{"formula": "trigonal TiTaNb₂C₂", "sg": "No. 156", "xc": "GGA-PBEsol", "lowest optical phonon at the zone centre (negative if imaginary) [cm⁻¹]": -46.42}
{"formula": "rhombohedral RuCuAl₂", "sg": "No. 160", "xc": "GGA-PBEsol", "lowest optical phonon at the zone centre (negative if imaginary) [cm⁻¹]": 100.2, "resistivity from phonons at 300 K (in the basal plane) [μΩ cm]": 30.20, "resistivity from phonons at 300 K (along c) [μΩ cm]": 16.41, "electron-phonon coupling constant λ": 0.607, "electrons' mean free path at 300 K [nm]": 4.542}